Calculated properties

| crystal | space group | method | result |
|---|---|---|---|
| MoO3·H2O | P2_1 | a switching path (energies and Berry phases in r2SCAN+D4) | intrinsic coercive electric field Ec 16.7 MV/cm |
| TaSbO4 | Pna2_1 | a switching path (energies and Berry phases in r2SCAN+rVV10) | intrinsic coercive electric field Ec 1.7 MV/cm; ideal switching-to-depolarizing field ratio Esw/E_dep (E_dep = P/ε_0) 0.45 %; ferroelectric well depth as a proportion of the switching energy barrier 100 % |
| CsLaSnSe4 | P21 | a switching path (energies and Berry phases in r2SCAN+rVV10) | intrinsic coercive electric field Ec 8.3 MV/cm |
| bismuth nickel iron oxide Bi7Ni2Fe3O18 | P3 | a switching path (energies and Berry phases in r2SCAN+U) | intrinsic coercive electric field Ec 19.5 MV/cm |
| sodium niobium molybdenum oxide NaNbMoO6 | P2_1 | a switching path (energies and Berry phases in r2SCAN) | intrinsic coercive electric field Ec 29.5 MV/cm |
| cadmium tin fluoride CdSnF4 | Pc | a switching path (energies and Berry phases in r2SCAN+rVV10) | intrinsic coercive electric field Ec 246.1 MV/cm |
| Ge5Sb2Se8 | Cm | a switching path (energies and Berry phases in r2SCAN+rVV10) | intrinsic coercive electric field Ec 2.1 MV/cm |
| MnSn2F6 | Fmm2 | a switching path (energies and Berry phases in r2SCAN+rVV10) | intrinsic coercive electric field Ec 11.1 MV/cm |